First-principles data

tetragonal BaCu2O2 in No. 141, (110) in-plane biaxial strain of -1.5% by PBEsol => calculated bandgap energy 1.1 eV
TiNb5 in Cmmm by HSE03 => calculated bandgap energy 0.0 eV
tetragonal Ag2MgSnS4 in No. 111 by HSE06 => calculated bandgap energy 1.6 eV
amorphous Sc0.9Zn0.1O1.45 on GaN by r²SCAN with hybrid band edges (remark: a learned potential made the glass) => valence band offset (barrier for holes) 0.863 eV
YF3 in P-3c1, interstitial Y by DD-RSH-CAM => acceptor ionization energy (0/-) 11.29 eV, (0/-) CTL below the CBM 2.16 eV
hexagonal CaPd2Ga3 in No. 191 by PBEsol => min. optical phonon freq. at Γ (imag. as negative) 56.15 cm⁻¹, phonon-limited basal-plane resistivity at room temperature 25.75 μΩ·cm, phonon-limited electrical resistivity ρ_c at room temperature 18.65 μΩ·cm, electron-phonon coupling parameter 0.655, 300 K electron mean free path 5.522 nm
rhombohedral La2TeF4 in No. 166 by r²SCAN => slope of E_g versus pressure 43.7 meV/GPa, calculated band-gap deformation potential dE_g/d ln V -3.95 eV, calculated direct band gap deformation potential ∂E_g,dir/∂ln V -3.95 eV, inverse volume compressibility 90.4 GPa
Li/BP (001) interface by r²SCAN with HSE06 band edges (remark: this method failed a lab check: a barrier's change between two contacts on one III–V crystal; this method failed a lab check: a barrier's change between two nitrides or other such compounds on Si or Ge) => n-type Schottky barrier 0.718 eV, p-type Schottky barrier 1.23 eV
hexagonal NbVN2 in No. 194 by PBEsol+DMFT at 600 K with a fixed double counting => minimum of the magnetic-ion character at the VBM and at the CBM (DMFT, 0 if gapless or if the gap is set by a wide band) 0.00 %
Ba2AuN in R-3m, electrons by r²SCAN with spin–orbit coupling (remark: The undoped crystal's own electrons and holes change the coefficient by 10 μV/K or more up to 10¹⁸ per cm³ at 600 K and up to 10¹⁹ at 900 K, and the second set's often at heavier doping and lower temperature too. Those values hang on the gap, and on giving electrons and holes the same relaxation time. r2SCAN usually makes a gap too narrow. HSE06 gives these bands a gap of 0.93 eV) => peak thermoelectric power factor per relaxation time at room temperature 7.5 ×10¹⁰ W/(m K² s), peak thermoelectric power factor per relaxation time at 600 K 21 ×10¹⁰ W/(m K² s), peak thermoelectric power factor per relaxation time at 900 K 41 ×10¹⁰ W/(m K² s)
tetragonal ZrGeO4 (zirconium orthogermanate) in No. 88, H interstitial, under the most favorable growth conditions for the defect by r²SCAN with HSE06 band edges => ΔE_f(q = +1) with the Fermi energy at the VBM -1.71 eV, ΔE_f(q = -1) with the Fermi energy at the VBM 7.04 eV
Hf2NbC3 in P-3m1 by PBEsol with spin–orbit coupling => electron-phonon interaction constant λ_el-ph 0.47, relative contribution of the three lowest phonon branches to λ 18 %, superconducting T_c 1.6 K, anisotropic superconducting transition temperature 1.7 K, critical temperature T_c estimated with McMillan's equation 2.0 K, superconducting transition temperature from the Allen–Dynes formula 2.1 K
orthorhombic TaAl in No. 63 by r²SCAN => lightness in the CIE L*a*b* color space 78, CIE a* 2, b* value 6, CIELAB chroma C* 6
trigonal SrBeBiH in No. 164 by r²SCAN => E_f -0.6 eV atom⁻¹
monoclinic Zr3TiN4O2 in No. 8 by r²SCAN (remark: doubtful: the cell and its end members may not have kept one structure) => alloy formation enthalpy from the C2/m parent compounds Ti2N2O and Zr2N2O 0.549 meV per atom
Sr2Eu(AsO4)2 in R-3m by r²SCAN => reflectivity (450 nm) 10 %, reflectivity (550 nm) 10 %, reflectivity (633 nm) 9 %, reflectivity (650 nm) 9 %
amorphous Si56La27Al17 oxynitride with 30% N by a learned potential => mass density 3.935 g/cm³, number of atoms per unit volume 73.941 atoms/nm³, mean cationic coordination number 4.875
trigonal InGa3P2As2 in No. 156 by PET-OMAD-S (machine-learned potential) => min. optical phonon freq. at Γ (imag. as negative) 43.00 cm⁻¹
CrF2 in P21/c by r²SCAN+D3 (remark: D3 may have made this false) => E_f -2.7 eV atom⁻¹ [observed: formation enthalpy = -757 kJ/mol (298 K)]
tetragonal FeCo2 in No. 123 by r²SCAN => unscreened Drude ħω_p 7.19 eV, lowest of the three principal unscreened plasma energies 6.99 eV, first (lowest) plasmon energy 15.75 eV, Q_LSP (−ε′/ε″) at 633 nm 0.08, solar-weighted absorptance of an optically thick sample 35 %, T_lum (film thickness 10 nm) 27 %
orthorhombic CaPdIn4 in No. 63 by r²SCAN => ρ(300 K) 16 μΩ·cm
La9Mg5Ni4 in P4/mmm by r²SCAN => lightness in the CIE L*a*b* color space 80, CIE a* 0.00, b* value 4, CIELAB chroma C* 4
TiNbC in R-3m by r²SCAN => volume-normalised absorption cross-section of a small spherical particle in water over 400–700 nm 15 μm²/μm³, volume-normalised absorption cross-section of a small spherical particle in water over 700–1350 nm 5.5 μm²/μm³
tetragonal ScPd6Zn in No. 123 by r²SCAN => real part of the dielectric constant at a wavelength of 633 nm 7.7, ε_2 at 633 nm 23
cubic Nb3Ni6Al2 in No. 229 by r²SCAN => electric field gradient V_zz at Nb -2.30 ×10²¹ V/m², quadrupole asymmetry parameter for niobium 0.00, Nb quadrupolar coupling constant C_Q (absolute value) 17.8 MHz, highest nuclear quadrupole resonance frequency of niobium 2.96 MHz, electric field gradient V_zz at Ni 1.91 ×10²¹ V/m², quadrupole asymmetry parameter for nickel 0.36
AgCu2F6 in P21/c by r²SCAN => E_f -1.7 eV atom⁻¹
rhombohedral Ba2AuO2I in No. 166 by PBEsol => E_f -2.0 eV atom⁻¹
rhombohedral LiAlS2 (lithium aluminum disulfide) in No. 166 by r²SCAN => electron effective mass 0.51 m_0
Hf3ZrS8 in R-3m, Fe on Hf's site, in the growth that favours it most by r²SCAN+rVV10 with HSE06 band edges => formation energy (E_F = E_g/2) 1.49 eV
alpha-La2WO6, W on the La site, Wyck. 4b, frac. coords. 0.16 0.01 0.51 by HSE06 (remark: further charges may be stable) => (3+/2+) CTL above the VBM 3.15 eV, (3+/2+) CTL below the CBM 1.19 eV
312 MAX phase Hf3C2Sn, Al substituting for Sn, substitution level 1/6 by r²SCAN => electronic DOS in a window of about ±0.4 eV centered on the Fermi energy 0.231 states/eV per atom
tetragonal Ti5Si4 (001)/hexagonal ZrB2 (11-20) stack by r²SCAN+rVV10 => work per unit area to separate the interface into two free surfaces 3.87 J/m², minimum interfacial distance 2.00 Å, contact potential difference V_CPD -0.52 eV